Calculated properties

rubidium zinc gallium arsenide RbZn2GaAs3 (#131) by r²SCAN+rVV10 -> volume of the unit cell 337.3 Å³, number of atoms in the cell 14, volume per atom 24.09 Å³
sodium barium nickel silicide Na2BaNiSi3 (#63) by r²SCAN+rVV10 -> unit cell volume 660.5 Å³, number of formula units Z 4, volume per atom 23.59 Å³
fcc Cu by PBEsol -> volume of the conventional unit cell 45.30 Å³, number of atoms in the cell 4
intermetallic VFeCoAl (#216) by LDA -> cell volume V 176.5 Å³, number of atoms in the cell 16, volume per atom 11.03 Å³
silver aluminum sulfide AgAlS2 (#156) by PET-OMAD-S (machine-learned potential) -> cell volume 71.51 Å³, number of atoms in the cell 4, volume per atom 17.88 Å³
intermetallic MgZnInSn (#156) by PBEsol -> unit-cell volume 94.83 Å³, number of atoms in the cell 4
CaHg5In2 (I4/mmm) by r²SCAN -> cell volume 401.1 Å³, number of formula units Z 2, volume per atom 25.07 Å³
indium gallium aluminum arsenide InGa2AlAs4 (#156) by GFN1-xTB (tight binding) -> unit-cell volume 190.0 Å³, number of formula units Z 1, volume per atom 23.75 Å³
nickel cobalt telluride NiCoTe4 (#10) by r²SCAN+rVV10 -> volume of the conventional unit cell (Z = 1) 136.0 Å³
ilmenite NaBiO3 (R-3) by SevenNet-0 (machine-learned potential) -> conventional cell volume (hexagonal axes) 453.9 Å³, number of atoms in the cell 30, volume per atom 15.13 Å³
K2MoOBr5 (#107) by MACE-MPA-0 (machine-learned potential) (remark: doubtful: it relaxed to a cell whose proportions differ from the given one's by over 8%) -> volume of the unit cell 589.3 Å³, number of atoms in the cell 18
lanthanum vanadium oxide La3V2O7 (#139) by PBEsol (remark: not the ground state; doubtful) -> unit cell volume 296.1 Å³, number of formula units Z 2
tungsten selenide WSe2 (#186) by rVV10 -> volume of the unit cell 258.0 Å³, number of formula units Z 4
magnesium cobalt nickel carbide MgCoNi2C (#123) by PET-OMat-S (machine-learned potential) -> unit cell volume 54.62 Å³, number of atoms in the cell 5
La4Ni2GaSi3BrF (#160) by r²SCAN+rVV10 -> unit-cell volume (hexagonal axes, 36 atoms) 798.5 Å³
ordered In0.5Ga0.5Te (#160) by PBE+D3 -> unit cell volume (hexagonal axes, 12 atoms) 405.2 Å³, volume per atom 33.77 Å³